DFT-r2SCAN gives In₂Pd₉Te (P4/mmm) a C_abs/V of a small sphere in water (400–700 nm) of 14 μm²/μm³ and a C_abs/V of a small sphere in water (700–1350 nm) of 3.6 μm²/μm³.
DFT-HSE06 gives PdTi austenite a mean density of states in a window of roughly ±0.2 eV centred on E_F of 0.918 states/eV per atom and an average electron speed at the Fermi level of 5.240 10⁵ m/s.